{"formula": "C15 SrRh2", "xc": "r²SCAN", "elastic constant (C11) [GPa]": 168, "elastic constant (C12) [GPa]": 93.0, "elastic constant (C44) [GPa]": 43.7}
{"formula": "monazite-type CaSeO4", "sg": "P21/c", "xc": "r²SCAN", "elastic constant (C44) [GPa]": 36.8, "elastic constant (C55) [GPa]": 30.8, "elastic constant (C66) [GPa]": 29.7, "elastic constant (C15) [GPa]": 4.3, "elastic constant (C25) [GPa]": -4.5, "elastic constant (C35) [GPa]": -8.8}
{"formula": "La2RuIr3Ga4", "sg": "P-4m2, tetragonal", "xc": "r²SCAN", "elastic constant (C11) [GPa]": 195, "elastic constant (C12) [GPa]": 90.9, "elastic constant (C13) [GPa]": 120, "elastic constant (C33) [GPa]": 189, "elastic constant (C44) [GPa]": 27.3, "elastic constant (C66) [GPa]": 32.6}
{"formula": "MnSc3Se6", "sg": "R3, rhombohedral", "xc": "r²SCAN", "elastic constant (C11) [GPa]": 90.7, "elastic constant (C12) [GPa]": 57.4, "elastic constant (C13) [GPa]": 50.8, "elastic constant (C33) [GPa]": 104, "elastic constant (C44) [GPa]": 15.5, "elastic constant (C14) [GPa]": 2.7}
{"formula": "Mn3Rh", "sg": "I4/mmm", "xc": "r²SCAN", "elastic constant (C11) [GPa]": 174, "elastic constant (C12) [GPa]": 97.2, "elastic constant (C13) [GPa]": 91.1, "elastic constant (C33) [GPa]": 181, "elastic constant (C44) [GPa]": 104, "elastic constant (C66) [GPa]": 110}
{"formula": "La2IrCu", "sg": "Amm2", "xc": "r²SCAN", "elastic constant (C44) [GPa]": 16.8, "elastic constant (C55) [GPa]": 30.4, "elastic constant (C66) [GPa]": 18.8}
{"formula": "C12H22CdCl2N4S2", "sg": "P-1", "xc": "r²SCAN+rVV10", "elastic constant (C45) [GPa]": -2.1, "elastic constant (C46) [GPa]": -2.6, "elastic constant (C56) [GPa]": 1.2}
{"formula": "SrGa2Al3", "sg": "C2/m", "xc": "r²SCAN", "elastic constant (C11) [GPa]": 116, "elastic constant (C12) [GPa]": 33.0, "elastic constant (C13) [GPa]": 29.8, "elastic constant (C22) [GPa]": 105, "elastic constant (C23) [GPa]": 33.5, "elastic constant (C33) [GPa]": 118}
{"formula": "CuZn2GaTe4", "sg": "I-42m, tetragonal", "xc": "r²SCAN+rVV10", "elastic constant (C11) [GPa]": 77.5, "elastic constant (C12) [GPa]": 43.5, "elastic constant (C13) [GPa]": 43.5, "elastic constant (C33) [GPa]": 77.6, "elastic constant (C44) [GPa]": 35.8, "elastic constant (C66) [GPa]": 36.1}
{"formula": "Tl3AsS3", "sg": "R3m, rhombohedral", "xc": "r²SCAN+rVV10", "elastic constant (C11) [GPa]": 40.7, "elastic constant (C12) [GPa]": 17.0, "elastic constant (C13) [GPa]": 20.2, "elastic constant (C33) [GPa]": 37.1, "elastic constant (C44) [GPa]": 8.6, "elastic constant (C14) [GPa]": -0.6}
{"formula": "Mn2Fe", "sg": "C2/c, monoclinic", "xc": "r²SCAN", "elastic constant (C46) [GPa]": 1.4}
{"formula": "BaGeSe2", "sg": "Pmc21, orthorhombic", "xc": "r²SCAN+rVV10", "elastic constant (C44) [GPa]": 20.7, "elastic constant (C55) [GPa]": 26.0, "elastic constant (C66) [GPa]": 34.3}
{"formula": "CaIrZn", "sg": "Imma, orthorhombic", "xc": "r²SCAN", "elastic constant (C11) [GPa]": 144, "elastic constant (C12) [GPa]": 66.2, "elastic constant (C13) [GPa]": 94.0, "elastic constant (C22) [GPa]": 205, "elastic constant (C23) [GPa]": 95.5, "elastic constant (C33) [GPa]": 165}
{"formula": "Sc3ZnC2", "sg": "P63/mmc, hexagonal", "xc": "r²SCAN", "elastic constant (C11) [GPa]": 190, "elastic constant (C12) [GPa]": 70.6, "elastic constant (C13) [GPa]": 52.4, "elastic constant (C33) [GPa]": 79.4, "elastic constant (C44) [GPa]": 1.0}
{"formula": "C6H8MnO4S2", "sg": "P21212, orthorhombic", "xc": "r²SCAN+rVV10 and HSE06", "elastic constant (C11) [GPa]": 24.6, "elastic constant (C12) [GPa]": 24.4, "elastic constant (C13) [GPa]": 12.6, "elastic constant (C22) [GPa]": 73.2, "elastic constant (C23) [GPa]": 19.4, "elastic constant (C33) [GPa]": 41.2}
{"formula": "ScNbNi6", "sg": "Pmm2", "xc": "r²SCAN", "elastic constant (C44) [GPa]": 69.6, "elastic constant (C55) [GPa]": 72.6, "elastic constant (C66) [GPa]": 70.0}
{"formula": "Ba2In2Al", "sg": "C2/m, monoclinic", "xc": "r²SCAN", "elastic constant (C11) [GPa]": 41.1, "elastic constant (C12) [GPa]": 24.0, "elastic constant (C13) [GPa]": 13.2, "elastic constant (C22) [GPa]": 47.1, "elastic constant (C23) [GPa]": 19.4, "elastic constant (C33) [GPa]": 62.9}
{"formula": "PtAsTe", "sg": "P213, cubic", "xc": "r²SCAN", "elastic constant (C11) [GPa]": 191, "elastic constant (C12) [GPa]": 76.3, "elastic constant (C44) [GPa]": 40.4}
{"formula": "CuAg2Ga8", "sg": "Immm", "xc": "r²SCAN", "elastic constant (C44) [GPa]": 13.0, "elastic constant (C55) [GPa]": 24.4, "elastic constant (C66) [GPa]": 12.9}
{"formula": "Ba6IrAg2", "sg": "P21/c, monoclinic", "xc": "r²SCAN", "elastic constant (C44) [GPa]": 8.1, "elastic constant (C55) [GPa]": 4.1, "elastic constant (C66) [GPa]": 7.3, "elastic constant (C15) [GPa]": -1.5, "elastic constant (C25) [GPa]": 1.5, "elastic constant (C35) [GPa]": -1.8}
{"formula": "Y8ZnTe4Se3", "sg": "R-3m, rhombohedral", "xc": "r²SCAN+rVV10", "elastic constant (C11) [GPa]": 117, "elastic constant (C12) [GPa]": 36.5, "elastic constant (C13) [GPa]": 50.9, "elastic constant (C33) [GPa]": 106, "elastic constant (C44) [GPa]": 55.3, "elastic constant (C14) [GPa]": -22.4}
{"formula": "FeIn(BO3)2", "sg": "R-3, rhombohedral", "xc": "r²SCAN+U", "elastic constant (C15) [GPa]": -7.1}
{"formula": "Li2In2SiS6", "sg": "Cc", "xc": "r²SCAN", "elastic constant (C44) [GPa]": 17.2, "elastic constant (C55) [GPa]": 20.8, "elastic constant (C66) [GPa]": 19.7, "elastic constant (C15) [GPa]": -5.2, "elastic constant (C25) [GPa]": -0.9, "elastic constant (C35) [GPa]": -3.2}
{"formula": "YSc3Al8", "sg": "P3m1, trigonal", "xc": "r²SCAN", "elastic constant (C11) [GPa]": 192, "elastic constant (C12) [GPa]": 38.5, "elastic constant (C13) [GPa]": 50.6, "elastic constant (C33) [GPa]": 162, "elastic constant (C44) [GPa]": 71.4, "elastic constant (C14) [GPa]": 1.1}